Calculated properties

DFT-r2SCAN gives Ag2Au3Zn7 (space group P2/m, no. 10) a density of states at the Fermi energy including spin-orbit interaction of 0.22 per eV per atom.
DFT-r2SCAN predicts that CrMn2Co (space group P4/mmm, no. 123) has a reflectance trough wavelength of 540 nm and a reflectivity at the dip of 50 %.
GW (G₀W₀@HSE06) gives KSbI4 (space group C2/m) (+1.5% biaxial strain in the (100) plane) a calculated E_g (direct) of 2.909 eV.
HSE06 + spin-orbit coupling predicts that the AlPSb (Sb content 25%)/InGaP (In content 43.75%) heterojunction, (001) orientation, at the in-plane lattice constant of GaAs has a conduction band offset (In0.4375Ga0.5625P relative to AlP0.75Sb0.25) of 0.323 eV, a valence band offset (AlP0.75Sb0.25 relative to In0.4375Ga0.5625P) of 0.128 eV, a calculated E_g(AlP0.75Sb0.25) of 1.504 eV and a calculated E_g(In0.4375Ga0.5625P) of 1.955 eV.
DFT-r2SCAN predicts that La2N2Se (space group C2/c) (at 300 K) has a median MFP of heat-carrying phonons of 22 nm, a median group speed of heat-conducting phonon modes of 2.4 km s⁻¹ and a τ_median of heat-conducting phonons of 8.2 ps.
DFT-r2SCAN gives CaMg7 (space group P-6m2, no. 187) a rigidity modulus of 10.9 GPa, an elastic modulus (E) of 29.6 GPa, a ν of 0.36, a D_calc of 1.76 g/cm³, a K of 34.4 GPa and a Ranganathan–Ostoja-Starzewski anisotropy index of 4.9.
DFT-r2SCAN gives Co3Ni2Pt (space group C2, no. 5) a ΔH_f of -0.05 eV atom⁻¹.
DFT-r2SCAN gives YCuZn11 (space group C2/m, no. 12) an ε_2^inter(0.5 eV) of 79, an ε_2^inter(0.75 eV) of 51, an ε_2^inter(1 eV) of 41, an ε_2^inter(1.25 eV) of 30, an ε_2^inter(1.5 eV) of 25 and an ε_2^inter(2 eV) of 24.
r2SCAN+rVV10 gives ScTe (10-11) (P6_3/mmc)/WC (10-10) (P-6m2) a work of interfacial separation of 2.83 J/m2, a shortest distance across the interface of 2.14 Å and a work function difference (ScTe minus WC) of -1.83 eV.
DFT-r2SCAN gives Zr5Al4 (space group P6_3/mcm, no. 193) an ε_2^inter(3 eV) of 14 and an ε_2^inter(5 eV) of 8.7.
DFT-HSE06 gives Rb2BaOsO4 (space group I-4) a calculated energy band gap of 1.54 eV.
DFT-r2SCAN gives MoCr2PtN (space group P4/mmm, no. 123) a log-log slope of magnetic moment versus volume of 1.31 and a K of 219 GPa.
r2SCAN+rVV10 gives YSi2 (001) (I4_1/amd)/CdSe (100) (F-43m) a shortest distance across the interface of 2.41 Å and an interface dipole potential of -1.29 eV.
r2SCAN + spin-orbit coupling gives electrons in ZrGeO4 (space group I41/a) a S at carrier concentration 1e+18 cm⁻³ and T = 300 K of -663 uV/K, a S at carrier concentration 1e+19 cm⁻³ and T = 300 K of -465 uV/K, a S at carrier concentration 1e+20 cm⁻³ and T = 300 K of -271 uV/K and a S at carrier concentration 1e+21 cm⁻³ and T = 300 K of -100 uV/K.
DFT-r2SCAN predicts that MgAg5Zn2 (space group I4/mmm) (remark: elastically unstable) has a C11 of 97.0 GPa, a C12 of 98.6 GPa, a C13 of 90.6 GPa, a C33 of 109 GPa, a C44 of 57.8 GPa and a C66 of 64.9 GPa.
DFT-r2SCAN gives Cu3AuS2 (space group R-3m) a D_calc of 5.99 g/cm³.